Calculated properties

NbPdTe5 (Pnma) by r2SCAN+rVV10 => energy above the convex hull 0.0 meV/atom, E_coh per atom 3.80 eV atom⁻¹, DOS at E_F 0.28 per eV per atom, band-structure Sommerfeld coefficient γ_band 4.62 mJ/(mol K²), crystal density 7.20 g/cm3, ΔE_f with SOC -0.409 eV atom⁻¹
Fe5Ir6W (Immm) by r²SCAN => energy above the convex hull 61 meV/atom, E_coh per atom 6.35 eV atom⁻¹, DOS at E_F 0.61 per eV per atom, band-structure Sommerfeld coefficient γ_band 17.3 mJ/(mol K²), crystal density 16.46 g/cm3, ΔE_f with SOC -0.177 eV atom⁻¹
CoHf3SSeTi3 (P-6), (0001) in-plane biaxial strain of +0.8% by PBEsol+DMFT => electronic specific heat coefficient 15.039 mJ/(mol K²)
Ag4Ga3GeSr2 (P-4m2) by r²SCAN => energy above the convex hull 96 meV/atom, E_coh per atom 3.04 eV atom⁻¹, DOS at E_F 0.41 per eV per atom, band-structure Sommerfeld coefficient γ_band 9.6 mJ/(mol K²), crystal density 6.74 g/cm3
AlAu4Ca2Si3 (P-4m2) by r²SCAN => energy above the convex hull 11 meV/atom, E_coh per atom 4.10 eV atom⁻¹, DOS at E_F 0.34 per eV per atom, band-structure Sommerfeld coefficient γ_band 8.1 mJ/(mol K²), crystal density 8.54 g/cm3, ΔE_f with SOC -0.590 eV atom⁻¹
CaYSc (C2/m) by r²SCAN => energy above the convex hull 98 meV/atom, E_coh per atom 3.31 eV atom⁻¹, DOS at E_F 0.93 per eV per atom, band-structure Sommerfeld coefficient γ_band 6.60 mJ/(mol K²), crystal density 2.92 g/cm3
AlY2Zn16 (R3m) by r²SCAN => energy above the convex hull 0.0 meV/atom, E_coh per atom 2.15 eV atom⁻¹, DOS at E_F 0.18 per eV per atom, band-structure Sommerfeld coefficient γ_band 8.0 mJ/(mol K²), crystal density 7.05 g/cm3
Ti2W3 (R-3m), (0001) surface, 9.1 Å film by PBEsol+DMFT => electronic specific heat coefficient 18.465 mJ/(mol K²)
AlRuSc2 (P4/mmm) by r²SCAN => energy above the convex hull 0.0 meV/atom, E_coh per atom 5.11 eV atom⁻¹, DOS at E_F 0.38 per eV per atom, band-structure Sommerfeld coefficient γ_band 3.56 mJ/(mol K²), crystal density 5.06 g/cm3
Au4CuTi (Amm2), 1/1 superlattice by PBEsol+DMFT => electronic specific heat coefficient 22.104 mJ/(mol K²)
ErSiTi (P4/nmm) by PBEsol+DMFT => electronic specific heat coefficient 8.010 mJ/(mol K²)
AgMg2 (I4/mmm) by r²SCAN => energy above the convex hull 11 meV/atom, E_coh per atom 2.25 eV atom⁻¹, DOS at E_F 0.25 per eV per atom, band-structure Sommerfeld coefficient γ_band 1.80 mJ/(mol K²), crystal density 4.48 g/cm3
a-Ge5S50Sb8Te37 by r2SCAN+rVV10 (remark: a learned potential made the glass) => vibrational entropy at 300 K 4.86 k_B per atom, zero-point vibrational energy 30.0 meV/atom
C9Fe4Y7 (C2/m) by r²SCAN => energy above the convex hull 15 meV/atom, E_coh per atom 6.17 eV atom⁻¹, DOS at E_F 0.15 per eV per atom, band-structure Sommerfeld coefficient γ_band 6.8 mJ/(mol K²), crystal density 5.31 g/cm3
AgAl6Ti (P-6m2) by r²SCAN => energy above the convex hull 114 meV/atom, E_coh per atom 3.76 eV atom⁻¹, DOS at E_F 0.38 per eV per atom, band-structure Sommerfeld coefficient γ_band 7.28 mJ/(mol K²), crystal density 4.06 g/cm3
HgS2Sn (R3m) by r²SCAN => S_298.15 177.48 J/(mol K)